Crystal & Symmetry & Case & Functional & Remark & Theoretical E$_{gap}$ [eV] \\
\hline
ordered Mg$_{0.5}$Zn$_{0.5}$Se$_{0.5}$Te$_{0.5}$ & R3m & - & PBEsol0 & - & 2.1 \\
SrLaNO & R3m & - & HSE06 hybrid DFT & - & 2.7 \\
RbAg$_2$AuS$_2$ & C2/m & +1.6% (010) biaxial strain & DFT-LDA & - & 1.5 \\
As$_2$OS$_2$ & P1 & - & r2SCAN+rVV10 & - & 1.2 \\
Pd$_2$B & C2/m & - & AM05 & - & 0.0 \\
Ga$_2$Al$_2$BN$_5$ & R3m & - & HSE06 hybrid DFT & - & 3.8 \\
C$_{11}$H$_{10}$O$_3$ & P2$_1$ & - & r2SCAN+rVV10 & - & 2.0 \\
Rb$_2$U$_2$O$_7$ & P2$_1$/c & - & HSE06 hybrid DFT & - & 3.6 \\
BaSrPtGe & R3m & - & HSE06 hybrid DFT & - & 0.0 \\
(0 0 1)-oriented TaPd$_2$ surface & I4/mmm & 12.5-Å-thick slab & r2SCAN meta-GGA & - & 0.0 \\
TaNbVN$_3$ & P3m1 & +1% (0001) biaxial strain & HSE06 hybrid DFT & - & 0.0 \\
C$_4$H$_{14}$N$_3$O$_{12}$S$_2$Tb & P-1 & - & HSE06 hybrid DFT & 4f levels left out & 4.6 \\